Calculated properties

## largely disordered Y3Nb on amorphous ZrO2
r2SCAN results
remark: a learned potential made the glass; this method failed its lab check
gate electrode EWF: 3.530 eV

## interface between GaPt and SiO₂
r2SCAN results
remark: a learned potential made the glass
gate electrode EWF: 4.337 eV
workfunction of the detached gate metal: 4.566 eV
work of separation with slabs frozen at the interface geometry: 0.132 J m⁻²

## interface between crystalline W₃Zn and HfSiO₄, with 2 interfacial O atoms per nm²
r2SCAN results
remark: a learned potential made the glass; this method failed its lab check
gate electrode EWF: 4.381 eV

## interface between crystalline Al and HfO₂, with 2 interfacial O atoms per nm²
r2SCAN results
remark: a learned potential made the glass; this method failed its lab check
gate electrode EWF: 3.653 eV